Task: estimate the DFT (r2SCAN) result for cesium rubidium iridium oxide (Cs<sub>3</sub>Rb<sub>2</sub>IrO<sub>6</sub>) (space group C2/m, No. 12).
Answer: bandgap calculated with spin–orbit coupling (SOC) 0.00 eV

Task: estimate the hybrid DFT (HSE06) result for a random alloy of SrZr0.25Hf0.75O3 (space group Pnma).
Answer: bandgap calculated with spin–orbit coupling (SOC) 5.73 eV and computed min. direct gap 5.78 eV

Task: estimate the hybrid DFT (HSE06) result for a random alloy of Cu2Cd0.25Zn0.75GeS4 (space group Pmn21).
Answer: bandgap calculated with spin–orbit coupling (SOC) 1.75 eV and computed bandgap bowing coefficient b 0.00 eV

Q: What does hybrid DFT (HSE06) give for the Sr-In-Bi compound Sr<sub>3</sub>In<sub>2</sub>Bi<sub>4</sub> (space group Pnnm, No. 58)?
A: The bandgap calculated with spin–orbit coupling (SOC) is 0.00 eV.

Task: estimate the hybrid DFT (HSE06) result for Si1 Ta4 Te4 (space group Pbam, No. 55).
Answer: bandgap calculated with spin–orbit coupling (SOC) 0.20 eV